Computed values

According to HSE, InGa4P3Sb2 (space group #44) (+1.6% [001] uniaxial strain) has a calculated band gap of 0.69 eV. According to HSE, KMnInF6 (potassium manganese indium fluoride) (space group #163) has a magnitude of the largest Mn magnetic moment within atomic spheres of 4.29 μ_B. According to r2SCAN+rVV10, Sc2Ge2SeF13 (space group P-1) has a formation enthalpy of -3.16 eV per atom. According to r2SCAN with spin–orbit coupling, p-type transport in double perovskite Ba2InTaO6 has a Seebeck coefficient at 900 K and a carrier concentration of 1e+18 cm⁻³ of 868 uV/K, a Seebeck coefficient at 900 K and a carrier concentration of 1e+19 cm⁻³ of 670 uV/K, a Seebeck coefficient at 900 K and a carrier concentration of 1e+20 cm⁻³ of 472 uV/K and a Seebeck coefficient at 900 K and a carrier concentration of 1e+21 cm⁻³ of 275 uV/K. At the r²SCAN level, Mg3CrN4 (magnesium chromium nitride) (space group #31) (temp. 600 K) shows a wavenumber below which modes carry 50% of the heat in a polycrystal with 100 nm grains of 130 1/cm and a wavenumber below which modes carry 90% of the heat in a polycrystal with 100 nm grains of 276 1/cm. At the r2SCAN+rVV10 level, Cs2KPb2Cl7 (cesium potassium lead chloride) (space group #139) shows a formation enthalpy of -1.84 eV per atom. At the r²SCAN level, MgPd6As (space group P4/mmm) shows an interband contribution to ε2 at 0.5 eV of 40, an interband contribution to ε2 at 0.75 eV of 45, an interband contribution to ε2 at 1 eV of 48, an interband contribution to ε2 at 1.25 eV of 36, an interband contribution to ε2 at 1.5 eV of 32 and an interband contribution to ε2 at 2 eV of 31. At the r²SCAN level, Pd3Ga2S2 (palladium gallium sulfide) (space group #166) shows a wavelength of the reflectance dip of 420 nm and a reflectance R(λ_dip) of 34 %. According to r²SCAN, SnGe (tin germanide) (space group #53) (uniaxially strained by +2% along [010], zero transverse strain) has a lowest zone-center optical phonon frequency (negative if imaginary) of 40.40 1/cm. At the r2SCAN with HSE06 band edges level, the InGaP2(001)–Pb interface (remark: this method failed a lab check: a barrier's change between two contacts on one III–V crystal; this method failed a lab check: a barrier's change between two nitrides or other such compounds on Si or Ge) shows a barrier height ΦBn of 1.25 eV and a barrier height ΦBp of 0.48 eV. According to GGA-PBEsol, RbSrCaO6I (space group R3) (at 2.5 GPa) has an εs of 9.1. According to r2SCAN+rVV10, NaAlTe2 (sodium aluminum telluride) (space group #140) (temp. 300 K) has a phonon thermal conductivity in the a direction inside one 100 nm grain of 0.49 W/(m·K), a single-grain lattice thermal conductivity κl (b axis, 100 nm grain) of 0.49 W/(m·K) and a κL along c in a single 100 nm grain of 1.7 W/(m·K).